Calculated properties

Crystal & Space group & Functional & Reflectance (450 nm) [%] & Reflectance (550 nm) [%] & Reflectance (633 nm) [%] & Reflectance (650 nm) [%] \\
\hline
BaPdAl$_{3}$ & I4mm & r2SCAN & 51 & 56 & 66 & 67 \\
Sc$_{2}$RhGa$_{5}$ & I4/mmm & r2SCAN & 55 & 58 & 61 & 61 \\
K$_{3}$Ag$_{2}$PbCl$_{9}$ & P$\bar{3}$m1 & r2SCAN+rVV10 & 3 & 3 & 25 & 26 \\
Ti$_{4}$SnC$_{2}$P & P$\bar{6}$m2 & r2SCAN & 44 & 47 & 53 & 54 \\